{"compound": "monoclinic FePd4Mn4", "space_group": "C2/m", "method": "PBEsol", "remark": "not the ground state", "conventional cell volume [Å³]": 252.0, "number of formula units Z": 2, "volume per atom [Å³]": 14.00}
{"compound": "tetragonal Ti2NiPtAl10", "space_group": "I4/mmm", "method": "EAM (force field)", "remark": "doubtful: it relaxed to a cell whose proportions differ from the given one's by over 8%", "conventional cell volume (28 atoms) [Å³]": 485.6}
{"compound": "cubic LiHfPtIn", "space_group": "F-43m", "method": "PBEsol", "conventional cell volume (Z = 4) [Å³]": 265.4}
{"compound": "cubic TaWReBe", "space_group": "F-43m", "method": "r2SCAN", "conventional cell volume [Å³]": 233.0, "number of atoms in the cell": 16}
{"compound": "elpasolite K2NaInF6", "method": "PBE0", "conventional cell volume [Å³]": 640.4, "number of formula units Z": 4}
{"compound": "monoclinic Ca3Hg2P4", "space_group": "C2/m", "method": "PBEsol", "conventional cell volume (18 atoms) [Å³]": 385.6, "volume per atom [Å³]": 21.42}
{"compound": "CsPd3HgO2", "space_group": "R-3m", "method": "r2SCAN", "conventional cell volume (hexagonal axes, Z = 3) [Å³]": 519.5}
{"compound": "Nb5Mo3", "space_group": "P4/mmm", "method": "PET-OMat-S (machine-learned potential)", "conventional cell volume [Å³]": 138.1, "number of formula units Z": 1, "volume per atom [Å³]": 17.26}
{"compound": "cubic Hf2WPt", "space_group": "Fm-3m", "method": "r2SCAN+D3(BJ)", "conventional cell volume [Å³]": 282.9, "number of formula units Z": 4}
{"compound": "orthorhombic ordered BaS0.25Se0.75", "space_group": "Cmmm", "method": "r2SCAN", "conventional cell volume (16 atoms) [Å³]": 573.0}
{"compound": "orthorhombic GaB3N3P", "space_group": "Amm2", "method": "vdW-DF3-opt2", "conventional cell volume (16 atoms) [Å³]": 205.6}
{"compound": "orthorhombic CaCu3O4", "space_group": "Cmmm", "method": "MACE-MPA-0 (machine-learned potential)", "conventional cell volume [Å³]": 196.7, "number of formula units Z": 2, "volume per atom [Å³]": 12.30}
{"compound": "tetragonal Al5P2AsN2", "space_group": "I-4m2", "method": "r2SCAN+D4", "conventional cell volume (Z = 2) [Å³]": 318.3}
{"compound": "orthorhombic GaAsSe", "space_group": "Pnma", "method": "r2SCAN+rVV10", "conventional cell volume [Å³]": 295.6, "number of formula units Z": 4, "volume per atom [Å³]": 24.63}
{"compound": "Hf2ZrSe6", "space_group": "P-31m", "method": "MACE-MPA-0+D3(BJ) (machine-learned potential)", "conventional cell volume [Å³]": 217.0, "number of atoms in the cell": 9, "volume per atom [Å³]": 24.11}
{"compound": "AgNi4O8", "space_group": "I4/m", "method": "r2SCAN", "conventional cell volume [Å³]": 250.6, "number of formula units Z": 2}